Computed values

CuTe(001) (Pmmn) grown on CdSe(11-20) (P63mc) by r²SCAN+rVV10 (remark: this method failed a lab check: work of separation) -> work of separation 0.22 J/m²
SrAgP(10-12) (P63/mmc) grown on Cs2S(001) (Pnma) by r²SCAN+rVV10 -> work of separation 0.68 J/m², shortest distance across 2.53 Å, interface dipole 1.96 eV